* Ru2Y3Ge4 [#12]: r2SCAN meta-GGA shear elastic modulus 56.6 GPa, elastic modulus 145 GPa, Poisson's ratio 0.28, density ρ 7.09 g cm⁻³, inverse volume compressibility 109 GPa, elastic anisotropy (universal index) 0.68